tetragonal Mn2Ru4Al3In3 in I4/mmm, #139, lattice parameters set to Mn2Fe4Al3In3 values
functional: DFT (r2SCAN)
lowest zone-center optical phonon frequency (negative if imaginary): 76.17 cm^-1

Ta2CO in P-3m1
functional: DFT (LDA)
ΔE_f: -1.08 eV/atom

BeTe in R-3m
functional: r²SCAN+D3(BJ)
lowest zone-center optical phonon frequency (negative if imaginary): 43.87 cm^-1
direction-averaged lattice contribution to the thermal conductivity at room temperature: 20.81 W/m·K
κ_L (⊥ c, 300 K): 30.16 W/m·K
c-axis lattice thermal conductivity at room temperature: 2.102 W/m·K
mean κ_lat of the monoisotopic crystal at room temperature: 22.69 W/m·K

tetragonal ordered Ga0.75Al0.25P in I-42m, #121, Zn at an interstitial site
functional: r²SCAN, against HSE06's band edges
donor level below the CBM: 0.59 eV
depth of the defect's deepest level from the nearer band edge: 1.04 eV

tetragonal Rb2SeI2Cl4 in I4/m, #87
functional: r²SCAN+rVV10
average electron effective mass: 0.37 m_e

PdxIr1−xF4 (x = 0.25) in Fdd2, #43, randomly mixed alloy
functional: DFT (r2SCAN)
V/N: 12.8 Å^3/atom

Cu2HgGeSSe3 in Cm, at 2 GPa
functional: hybrid DFT (HSE06)
calculated lowest direct bandgap: 0.752 eV

tetragonal ordered Cd0.5Hg0.5S in I-42d, #122
functional: hybrid DFT (HSE06)
lowest zone-center optical phonon frequency (negative if imaginary): 35.26 cm^-1

tetragonal Ti4NiAg in P4/mmm, #123
functional: DFT-PBEsol
calculated bandgap energy: 0.00 eV

AlTaO4 in P2/c
functional: HSE06+BSE
E_b (lowest direct exciton): 0.769 eV
lowest dipole-allowed exciton energy: 4.882 eV
refractive index at λ = 589 nm from the Bethe–Salpeter equation: 2.190

Cu2ZnGeSe2S2 in Pmn21
functional: r²SCAN+SOC
remark: The undoped crystal's own electrons and holes change the coefficient by 10 μV/K or more up to 10¹⁸ per cm³ at 600 K and up to 10¹⁹ at 900 K, and the second set's often at heavier doping and lower temperature too. Those values, of which some even have their sign reversed, hang on the gap, and on giving electrons and holes the same relaxation time. r2SCAN usually makes a gap too narrow. HSE06 gives these bands a gap of 1.45 eV
electrical conductivity per relaxation time σ/τ of the undoped material at 600 K: 0.0084 ×10¹⁸ per Ω m s
electrical conductivity per relaxation time σ/τ of the undoped material at 900 K: 0.11 ×10¹⁸ per Ω m s

tetragonal BaMoS4 in I41/a, #88, +1.6% (001) biaxial strain
functional: hybrid DFT (HSE06)
V/N: 29.0 Å^3/atom